compound; space group; case; functional; remark; result; observed
Ni3Au3Ag2; Fmm2; -; PBEsol+DMFT; -; "largest lasting magnetic moment of any d shell in the paramagnetic regime 0.488 μB; largest equal-time local magnetic moment of any d shell 1.006 μB; m*/m_band 2.871"; -
cubic InP(110)/cuprite Cu2O(110) heterojunction; -; -; r²SCAN+rVV10 with HSE06 band edges; -; "valence band lineup (InP measured from Cu2O) -0.0357 eV; conduction band lineup (InP measured from Cu2O) -0.606 eV"; -
Br6 Li3 Na2 Tl1; C2/m; -; r²SCAN+rVV10; -; "m_h* (2° from c) 0.43 m_0; hole effective mass along the b axis 2.0 m_0; hole effective mass at 2° from the a* axis 2.8 m_0"; -
Ni1 Pd6 Ti2; Fmmm; -; r2SCAN; -; "λ_dip (reflectance) 560 nm; reflectance at the dip 57 %"; -
Ga2 Ge1 S24 V12; Imm2; -; r2SCAN; -; electron effective mass 2.80 m_0; -
Hf2 S5 Ta1 Te1; P3m1; +1.6% biaxial strain in (0001), no Poisson relaxation; HSE06+D3(BJ); -; DOS within ~0.2 eV of E_F 0.281 states/eV per atom; -
KCuO; I4/mmm; at 300 K; r2SCAN; -; "κ_L,a 2.8 W/m·K; κ_L along b 2.8 W/m·K; κ_lat (c axis) 2.8 W/m·K"; -
Ag8 Cu1; P-1; -; HSE06; -; calculated band gap 0.00 eV; -
Cs1 Te8 Ti5; C2/m; -; r²SCAN+rVV10; -; "plasma frequency ω_p 0.97 eV; root mean square (RMS) electron velocity on the Fermi surface 1.65 ×10⁵ m/s; λ × ρ_0 94.0 ×10⁻¹⁶ Ω m²; lowest plasma frequency ω_p 0.71 eV; maximum plasma energy ħω_p 1.31 eV; best-axis ρλ 55.3 ×10⁻¹⁶ Ω m²"; -
MgTe; Fm-3m; at 300 K; r²SCAN+rVV10; -; "50% thermal conductivity accumulation frequency 41 cm-1; 90% thermal conductivity accumulation frequency 88 cm-1"; -
B4 Cu1 O10 Sc2; P2_1/c; -; r2SCAN; -; "formation energy relative to the convex hull 11 meV/atom; cohesion energy 6.61 eV atom⁻¹; crystallographic density D_x 4.15 g/cm3"; -
Au3 Si2 Y1; P6/mmm; -; HSE06; -; ΔE_f -0.25 eV atom⁻¹; -
C2 Nd1 Ni1; Amm2; -; r2SCAN; -; "energy width ΔE of the hyperbolic window 0.40 eV; absorptive part ε_2 of the interband dielectric function averaged from 800 to 2500 nm 6.4"; -
C13H21NaO4; P1; -; r2SCAN; -; r2SCAN band gap without spin-orbit coupling 4.42 eV; -
Ga2 Hf3 Ta1; Fmm2; -; r2SCAN; -; "elastic constant C44 70.3 GPa; elastic constant C55 105 GPa; elastic constant C66 107 GPa"; -
NaZnUN3; P21/m; -; r2SCAN; -; mean atomic volume 14.1 A^3/atom; -
Bi1 Ca2 O6 Sb1; R-3; -; r2SCAN; -; electron effective mass 0.60 m_0; -
GaAs/Zn0.25Cd0.75S on GaAs(110); -; -; HSE06 + spin-orbit coupling; this method failed a lab check: barrier for electrons; conduction band lineup (Zn0.25Cd0.75S measured from GaAs) -0.422 eV; -
Ag3 In1 O8 P2; C2/m; holes; r²SCAN + spin-orbit coupling; -; "highest power factor normalised by the relaxation time at 300 K 11 ×10¹⁰ W/(m K² s); highest power factor normalised by the relaxation time at 600 K 12 ×10¹⁰ W/(m K² s); highest power factor normalised by the relaxation time at 900 K 10 ×10¹⁰ W/(m K² s)"; -
K4 S8 Sc3 U1; R-3m; -; r2SCAN; -; calculated E_g (with SOC) 0.00 eV; -
F3 In1; R-3c; with r2SCAN cell and atomic positions; G₀W₀@HSE06; -; calculated band gap 9.06 eV; band gap 8.2 eV
P21 HfZrO4(001) [ferroelectric hafnia (100)] on R-3m Sb2Te3(0001); -; -; r²SCAN+rVV10; -; "work of separation 0.334 J m⁻²; shortest interfacial contact distance 3.16 Å; potential step due to the interface dipole 0.212 eV"; -
CsTc(SO4)2; P-3; -; r2SCAN; -; "average volume of cesium atoms by Bader partitioning 36.1 Å³; average volume of technetium atoms by Bader partitioning 12.2 Å³; average volume of sulfur atoms by Bader partitioning 3.6 Å³; average volume of oxygen atoms by Bader partitioning 15.3 Å³"; -
Zn3Ga9O16; P-4m2; (001) surface; r2SCAN; -; surface ionization potential 6.05 eV; -
In2 S1 Se2; C2/m; -; r²SCAN + spin-orbit coupling; -; intrinsic charge-carrier density (n_i, 900 K) 6e+15 cm^-3; -
Ge1 Li1 Tb1; P-62m; electron transport; HSE06; -; "highest power factor normalised by the relaxation time at 300 K 3.4 ×10¹⁰ W/(m K² s); highest power factor normalised by the relaxation time at 600 K 10 ×10¹⁰ W/(m K² s); highest power factor normalised by the relaxation time at 900 K 15 ×10¹⁰ W/(m K² s)"; -
Ga5 Ir1 Ta3; P-62m; -; LDA; -; ΔE_f -0.20 eV atom⁻¹; -
ordered Ba0.75Ca0.25Pd2; R3m; -; r2SCAN; -; electronic density of states at the Fermi level N(E_F) 0.31 per eV per atom; -
Co2 Fe1 Ru5; Cmmm; constrained to the FeCo2Ni5 lattice; PBEsol+DMFT; -; "largest lasting magnetic moment of any d shell in the paramagnetic regime 0.445 μB; largest equal-time local magnetic moment of any d shell 1.845 μB; m*/m_band 1.315"; -
Mo1 N3 Y1; Pmc2_1; temp. 300 K; r2SCAN; -; "median free path of the heat carriers 26 nm; median v_g (heat carriers) 3.4 km s⁻¹; τ_median of heat-conducting phonons 7.5 ps"; -
Ca2 Pt4 Si3 Zn1; P-4m2; -; r2SCAN; -; electronic density of states at the Fermi level N(E_F) 0.49 per eV per atom; -
As1 Au3 Bi2 H3 La3; R3; -; r2SCAN; -; mean atomic volume 21.1 A^3/atom; -